DFT results

SnGeSSe [Pm] was studied in r2SCAN+rVV10, where its conventional cell volume (16 atoms) equals 386.9 Å³.

GaAl$_{2}$SbP$_{2}$ [P3m1] was studied in r2SCAN+rVV10, where its conventional cell volume equals 138.1 Å³ and its number of formula units Z equals 1.

Na2Y2HfS6 [C2/m] was studied in DFT (r2SCAN), where its conventional cell volume (Z = 2) equals 521.8 Å³.

YNb$_{3}$O$_{6}$ [Cm] was studied in DFT (r2SCAN), where its conventional cell volume equals 263.4 Å³, its number of formula units Z equals 2 and its volume per atom equals 13.17 Å³.

Within PET-OMat-S (machine-learned potential), YSc$_{6}$AlN$_{8}$ [C2/m] is found to have a conventional cell volume of 372.1 Å³ and a number of formula units Z of 2.

SiGe$_{2}$ [P$\bar{3}$m1] was studied in LAK, where its conventional cell volume equals 136.9 Å³, its number of formula units Z equals 2 and its volume per atom equals 22.82 Å³.

Within DFT-PBE, tetragonal lead titanate (remark: doubtful) is found to have a conventional cell volume (5 atoms) of 70.47 Å³.

SiZrCN [R3m] was studied in OFR2, where its conventional cell volume (hexagonal axes) equals 123.3 Å³, its number of formula units Z equals 3 and its volume per atom equals 10.27 Å³.